Simulation summary

compound & symmetry & system & theory & electronic heat capacity coefficient γ [mJ/(mol K²)] & measured \\
\hline
Cu$_4$Ni$_3$Ru & Cmm2 & [010]–[100] shear strain: +3.38% & PBEsol+DMFT & 43.768 & - \\
WTiO4 & P21212 & - & PBEsol+DMFT & 4.920 & - \\
CrFeNb$_2$ & Fm-3m & - & PBEsol+DMFT & 8.808 & - \\
N$_2$Ni$_3$ & R-3c & lattice fixed to that of Cr$_3$N$_2$ & PBEsol+DMFT & 16.410 & - \\
Fe$_2$MgSc$_3$ & P4/mmm & - & PBEsol+DMFT & 22.248 & - \\
AgAuIn$_2$Ni & P3m1 & - & PBEsol+DMFT & 7.300 & - \\
Ni5Al & Pmmn & - & PBEsol+DMFT & 38.040 & - \\
AuGe$_2$PdSr & F222 & - & PBEsol+DMFT & 5.215 & - \\
Ti3N2O & C2/m & on the lattice of Ti3C2O & PBEsol+DMFT & 9.552 & - \\
AgCo$_7$Nb$_3$Ti & R3m & - & PBEsol+DMFT & 47.30 & - \\
Fe$_4$TiZn & F-43m & biaxially strained by -0.8% in the (110) plane & PBEsol+DMFT & 68.70 & - \\
TaTiSi & P-62m & - & PBEsol+DMFT & 4.386 & - \\
CHf$_2$N$_2$V$_2$ & Imm2 & lattice fixed to that of Hf$_2$Nb$_2$CN$_2$ & PBEsol+DMFT & 18.676 & - \\
Al$_3$Mn & P4$_2$/mnm & +1.6% biaxial strain parallel to (001), zero out-of-plane strain & PBEsol+DMFT & 17.168 & - \\
PtRhScSn & I-4m2 & - & PBEsol+DMFT & 3.088 & - \\
B$_6$NbW$_2$ & R-3m & - & PBEsol+DMFT & 7.047 & - \\
Co$_2$HfNb$_2$Si$_4$Ti & Cm & - & PBEsol+DMFT & 15.76 & - \\
Co$_3$Ni$_4$ & R3 & [1-100]–[0001] shear strain: +4.5% & PBEsol+DMFT & 130.62 & - \\
ZrNi2P2 & P-3m1 & - & PBEsol+DMFT & 12.195 & - \\
HfZr2Au2NiAl3 & Amm2 & - & PBEsol+DMFT & 8.100 & - \\
MoReSe$_8$TaW & Pmm2 & - & PBEsol+DMFT & 14.10 & - \\
Co$_2$Nb & Fd-3m & - & PBEsol+DMFT & 13.974 & Sommerfeld coefficient 18.9 mJ/(mol K²) (MgCu2 type) \\
CuAl2-type FeSn$_2$ & - & [100]–[001] shear strain: +4.5% & PBEsol+DMFT & 45.33 & - \\
CoIn$_2$ & - & slab model of the (101) surface, t ≈ 8 Å, outermost Co atoms replaced with Fe & PBEsol+DMFT & 20.262 & - \\
Pd$_8$SSi$_2$ & C2/m & - & PBEsol+DMFT & 9.37 & - \\
C$_6$Hf$_6$MoN$_2$Ti & Imm2 & - & PBEsol+DMFT & 13.17 & - \\
Co$_2$Ni & I4/mmm & - & PBEsol+DMFT & 49.20 & - \\
Ta$_2$V & P-3m1 & - & PBEsol+DMFT & 13.161 & - \\
FeGaY & P4/nmm & - & PBEsol+DMFT & 5.484 & - \\
Ni$_2$Sc$_3$Zn & P4/mmm & biaxially strained by +2.4% in the (100) plane & PBEsol+DMFT & 10.602 & - \\
C$_2$VW & Imm2 & - & PBEsol+DMFT & 10.152 & - \\
AlSe$_4$V & P2/m & lattice fixed to that of AlTaSe$_4$ & PBEsol+DMFT & 11.622 & - \\